KRhSe2 in R-3m, #166 / GGA-PBEsol / volume per atom 22.3 Å³/atom
Ge9C in R3m, +1.6% uniaxial strain along [0001] / GGA-PBEsol / volume per atom 20.9 Å³/atom
BaMgIn3 in I-4m2, #119 / r²SCAN / volume per atom 29.5 Å³/atom
Sc2Ti2GaGe in P4/nmm, #129, SL with (m, n) = (2, 2) / r²SCAN / volume per atom 18.8 Å³/atom